DFT results

## Y₆OsO₁₂ [R3̄], (213̄1) face
r2SCAN results
surface formation energy: 0.99 J/m²

## CeNiGa₆ [P4/mmm], (102) face
r2SCAN results
surface formation energy: 0.98 J/m²

## RhAsTe [P2₁3], (001) face, 9.2 Å thin film
SevenNet-0+D3(BJ) (machine-learned potential) results
surface formation energy: 1.06 J/m²

## Sr₂Rh₃Ir [R3̄m], (011̄2) face, terminated by half a plane of RhIr, with Sr beneath
r2SCAN results
surface formation energy: 1.39 J/m²

## SnTe2 [Pbca], (001) surface, ending in Te over Sn
r²SCAN+rVV10 results
surface formation energy: 0.20 J/m²

## Sr₃CrN₃ [P6₃/m], (0001) face, Sr₃CrN₃-terminated, with Sr₃CrN₃ beneath
r2SCAN results
surface formation energy: 0.73 J/m²

## Ho2Al [Pnma], (101) surface, ending in Ho over Al and 2 Ho
r2SCAN results
surface formation energy: 1.23 J/m²

## MgPt₈ [I4/mmm], (110) face, 17.6 Å thin film
PET-OMAD-S (machine-learned potential) results
surface formation energy: 2.01 J/m²

## TaW₂B [I4₁/amd], (110) face
r2SCAN results
surface formation energy: 3.46 J/m²

## ScBO₃ (scandium orthoborate) [C2/c], (301̄) face
r2SCAN results
surface formation energy: 0.94 J/m²

## Sc₂TiO₅ [Cmc2₁], (023) face
r2SCAN results
surface formation energy: 1.05 J/m²

## titanium(IV) oxide-II, (010) face
r2SCAN results
surface formation energy: 1.11 J/m²
measured: TiO2 (rutile, P42/mnm): mean surface energy = 2.2 J/m² (surface enthalpy)

## BaPtGa [P2₁3], (110) face, Ba-terminated, with BaPtGa beneath
r2SCAN results
surface formation energy: 0.68 J/m²

## In2Ga2STe3 [R3m], (11-20) surface, 4.1 Å film
PBEsol results
surface formation energy: 0.20 J/m²

## Ba8Rh2H [C2/m], (001) surface
r²SCAN+rVV10 results
surface formation energy: 0.32 J/m²

## Y4CoPd [C2/c], (001) surface, 7.6 Å film
LDA results
remark: doubtful: it includes the strain energy of another functional's geometry
surface formation energy: 1.24 J/m²

## Hf3Ta3Bi2 [R32], (11-20) surface
r2SCAN results
surface formation energy: 1.47 J/m²

## Nd₂Ni₂In [Cmmm], (061) face, ISPIN = 1
r2SCAN results
surface formation energy: 1.11 J/m²

## Bi₅Se₈ [F4̄3m], (001) face, 17.9 Å thin film
PET-OMat-S (machine-learned potential) results
surface formation energy: 0.12 J/m²

## KLa₃Sc₂Ru₄As₄O₅ [P4/mmm], (001) face
r2SCAN results
surface formation energy: 0.82 J/m²

## AgMg₂AlTe₄ [I4̄], (001) face
r²SCAN+rVV10 results
surface formation energy: 0.50 J/m²

## BaSi₂O₅ (barium disilicate) [Cmce], (001) face
r2SCAN results
surface formation energy: 0.28 J/m²

## MgBeSe₂ [I4̄2d], (102) face, Se-terminated, with Mg₂Be₂Se₂ beneath
r2SCAN results
surface formation energy: 0.50 J/m²

## Ti₆Al₂N [I4/mmm], (101) face
r2SCAN results
surface formation energy: 1.96 J/m²